When intermetallic LuAl (Cmcm) is calculated with DFT (PBE), the magnetic moment is 0.00 μB/formula unit. We ran DFT (r2SCAN) on In4As3Te (I-42m) and found that its magnetic moment is 0.00 μB per formula unit. When Li5SiP3 (P2_1/c) is calculated with hybrid DFT (HSE06), the net magnetic moment is 0.00 μB per formula unit. We ran DFT (r2SCAN) on NaBa2H2I3 (I4/mmm) and found that its M_tot is 0.00 μB per formula unit. We ran DFT (r2SCAN) on intermetallic YNi4Ga (Cmmm) and found that its net moment is 0.00 μB/formula unit. We ran DFT (r2SCAN) on the yttrium indium sulfide Y2InS (P6_3/mmc) and found that its magnetic moment per formula unit is 0.00 μB. When the zinc indium tin nitride ZnIn2SnN4 (I-42m) is calculated with DFT (r2SCAN), the M_tot is 0.00 μB per formula unit. When the vanadium germanide V5Ge3 (I4/mcm) is calculated with DFT (r2SCAN), the total spin moment is 0.00 μB per formula unit. We ran DFT (r2SCAN) on the neodymium nickel oxide Nd2NiO4 (I4/mmm) (remark: other calculations of this phase find no net moment) and found that its magnetic moment is 6.08 μB/formula unit. When Sr3Ir(CN)3 (P6_3/m) is calculated with DFT (r2SCAN), the total spin moment per formula unit is 0.00 μB. When the sodium calcium iodide Na2CaI4 (Cmmm) is calculated with r²SCAN+rVV10, the net magnetic moment is 0.00 μB/formula unit. When Li5Fe2Ir2O10 (C2) is calculated with DFT (r2SCAN), the total spin moment is 0.28 μB per formula unit. When the rubidium silver copper telluride RbAg2CuTe2 (C2/m) is calculated with r²SCAN+rVV10, the M_tot is 0.00 μB per formula unit. When SrRuGeF (P4/nmm) is calculated with DFT (r2SCAN), the net magnetic moment is 0.00 μB/formula unit. We ran DFT (r2SCAN) on zinc-blende ZnS (F-43m) and found that its total magnetic moment is 0.00 μB/formula unit. When beta-SDU is calculated with DFT (r2SCAN), the magnetic moment per formula unit is 0.00 μB. When Co2BiSbO6 (R-3) is calculated with DFT (PBEsol) (remark: another spin order may be lower), the total magnetization per formula unit is 6.0 μ_B. We ran DFT (r2SCAN) on the ruthenium oxide Ru3O4 (Fd-3m) (remark: other calculations of this phase find no net moment) and found that its total magnetic moment is 1.40 μB/formula unit. We ran DFT (r2SCAN) on Cr5FeSe3Te3 (P3m1) (remark: another spin order may be lower) and found that its total spin moment is 21.50 μB per formula unit. We ran DFT (r2SCAN) on intermetallic LiDyPdBi (F-43m) (remark: 4f moments left out) and found that its total magnetic moment is 0.00 μB/formula unit. When AlReCl8 (Cmcm) is calculated with r²SCAN+rVV10 (remark: the magnetic order is undecided), the total spin moment is 2.0 μB/formula unit. When the lutetium copper sulfide LuCuS2 (Pnma) is calculated with DFT (r2SCAN), the net moment per formula unit is 0.00 μB. When MgSO3·5H2O (Cm) is calculated with r²SCAN+rVV10, the total spin moment per formula unit is 0.00 μB. We ran DFT (r2SCAN) on TeS7 (Cm) and found that its total magnetic moment per formula unit is 0.00 μB. When the vanadium platinum sulfide VPt2S6 (P-3m1) is calculated with DFT-LDA (remark: another spin order may be lower), the total magnetization per formula unit is 1.09 μ_B. We ran DFT (r2SCAN) on orthorhombic yttrium orthoferrite (Pnma) and found that its magnetic moment is 0.00 μB per formula unit. We ran DFT (r2SCAN) on the iron cobalt nickel boride Fe2CoNiB4 (Amm2) (remark: another spin order may be lower) and found that its magnetic moment is 1.87 μB/formula unit. We ran rev-vdW-DF2 on the lithium nickel oxide Li2NiO2 (R-3m) and found that its total magnetization per formula unit is 2.0 μ_B. We ran r²SCAN+U on the copper cobalt fluoride Cu2CoF6 (P-1) and found that its net magnetic moment is 0.00 μB/formula unit. When VSb3C8N8H20F24 (P1) is calculated with r²SCAN+rVV10, the total spin moment is 0.00 μB/formula unit. We ran DFT (PBEsol) on Cs6CdC48 (Cmmm) and found that its total magnetization per formula unit is 0.00 μ_B. When L12 FeCu3 is calculated with WC (remark: not the ground state), the net moment per formula unit is 2.63 μB.